TaFeRuIr [Pmmm]
functional: r2SCAN
EFG asymmetry parameter η at the Ta site: 0.12
principal component of the electric field gradient at the iron site: 4.92 ×10²¹ V/m²
EFG asymmetry parameter η at the Fe site: 0.27

β-yttrium(III) borohydride
functional: r2SCAN
EFG asymmetry parameter η at the H site: 0.21
magnitude of C_Q(H): 0.119 MHz
highest ν_NQR(H): 0.096 MHz

V4AuC2S [#187]
functional: r2SCAN
EFG asymmetry parameter η at the C site: 0.00
principal component of the electric field gradient at the sulfur site: 2.37 ×10²¹ V/m²
EFG asymmetry parameter η at the S site: 0.00
magnitude of C_Q(S): 3.97 MHz
highest ν_NQR(S): 1.99 MHz

Bi2MnSe4 [Fd-3m]
functional: r2SCAN+rVV10
EFG asymmetry parameter η at the Se site: 0.00

Zr2GeAs [#166]
functional: r2SCAN
EFG asymmetry parameter η at the As site: 0.00
magnitude of C_Q(As): 1.79 MHz
highest ν_NQR(As): 0.897 MHz

La6NiTe5 [#12]
functional: r2SCAN+rVV10
EFG asymmetry parameter η at the Ni site: 0.08

LiAuF4 [C2/c]
functional: r2SCAN
EFG asymmetry parameter η at the Li site: 0.95
magnitude of C_Q(Li): 0.039 MHz
highest ν_NQR(Li): 0.022 MHz

Rh2Pt9Ag [#123]
functional: r2SCAN
EFG asymmetry parameter η at the Rh site: 0.00
principal component of the electric field gradient at the silver site: 1.54 ×10²¹ V/m²
EFG asymmetry parameter η at the Ag site: 0.00

CsLiNpBr6 [#163]
functional: r2SCAN+U
EFG asymmetry parameter η at the Br site: 0.59
magnitude of C_Q(Br): 80.2 MHz
highest ν_NQR(Br): 42.4 MHz

CeHfFe2H6 [#166], 57Fe Mössbauer spectroscopy
functional: r2SCAN
EFG asymmetry parameter η at the Fe site: 0.00

Ta2RhAu [I4/mmm]
functional: r2SCAN
EFG asymmetry parameter η at the Ta site: 0.00
principal component of the electric field gradient at the rhodium site: -7.32 ×10²¹ V/m²
EFG asymmetry parameter η at the Rh site: 0.00

CaPd3Ti4O12 [#204]
functional: r2SCAN
EFG asymmetry parameter η at the O site: 0.79
magnitude of C_Q(O): 3.52 MHz
highest ν_NQR(O): 0.965 MHz